manganese indium aluminum selenide (MnInAlSe₄) (I4̄) | r²SCAN+rVV10 | unsigned quadrupole coupling constant (QCC) of In: 9.27 MHz | maximum indium nuclear quadrupole resonance (NQR) frequency: 1.54 MHz | electric field gradient V_zz at Al: 0.53 ×10²¹ V/m² | electric field gradient asymmetry η at the aluminum nucleus: 0.00 | unsigned quadrupole coupling constant (QCC) of Al: 1.89 MHz | maximum aluminum nuclear quadrupole resonance (NQR) frequency: 0.567 MHz
CsKTe5 (Cm) | r²SCAN+rVV10 | unsigned quadrupole coupling constant (QCC) of K: 1.05 MHz | maximum potassium nuclear quadrupole resonance (NQR) frequency: 0.527 MHz
Sr-Mg-Ir compound Sr₂MgIr₂ (C2/c) | r2SCAN | unsigned quadrupole coupling constant (QCC) of Mg: 10.8 MHz | maximum magnesium nuclear quadrupole resonance (NQR) frequency: 3.11 MHz
potassium zinc tin fluoride (K₂ZnSnF₆) (R3̄) | r2SCAN | unsigned quadrupole coupling constant (QCC) of Zn: 0.980 MHz | maximum zinc nuclear quadrupole resonance (NQR) frequency: 0.294 MHz | electric field gradient V_zz at Sn: 2.25 ×10²¹ V/m² | electric field gradient asymmetry η at the tin nucleus: 0.00 | electric field gradient V_zz at F: 6.67 ×10²¹ V/m² | electric field gradient asymmetry η at the fluorine nucleus: 0.05